Calculated properties

orthorhombic In₂Sr₃P₄(0 0 1) surface (Pnnm), thickness t = 8.6 Å
functional: r²SCAN+D4
specific surface energy: 0.9 J/m2

rhombohedral Ba₂PBr (R-3m)
functional: r²SCAN+rVV10
cell volume per atom: 37 Å3/atom

Cu2HgIn2Se5 (Cm)
functional: r2SCAN
lowest Γ-point phonon frequency excluding acoustic modes (imaginary reported as negative): 24.30 cm-1

monoclinic WNaCl₆ (C2/c)
functional: r²SCAN+U+rVV10 shifted to the HSE06 gap
static refractive index n(0): 2.12
optical permittivity ε_opt: 4.48
RI at 589 nm: 2.45
long-wavelength Δn: 0.158
birefringence (λ = 589 nm): 0.263
E_onset (direct absorption, α = 1/μm): 2.25 eV

monoclinic Ga₃Rh₂La₃ (C2/m)
functional: r2SCAN
D(EF): 0.47 per eV per atom

rhombohedral TaLi₇O₆ (R3), Mg-for-Li substitution (Mg_Li), Wyckoff 3a (0, 0, 0), at the chemical potential limit that most favors the defect
functional: r²SCAN with HSE06 band edges
remark: further charges may be stable
E_form (EF at midgap): -0.58 eV

monoclinic InFeY (C2/m), external pressure of 6 GPa
functional: HSE06
remark: doubtful: it relaxed to a cell whose proportions differ from the given one's by over 8%
calculated band gap: 0.0 eV

LaYCu2O2Se2 (P4mm)
functional: r2SCAN
electron density-of-states effective mass: 0.33 mₑ
NC (300 K): 4.8e+18 cm^-3
energy separation between the two lowest conduction bands: 0.18 eV
effective mass of holes: 0.87 mₑ
valence band DOS mass: 2.1 mₑ
NV (300 K): 7.9e+19 cm^-3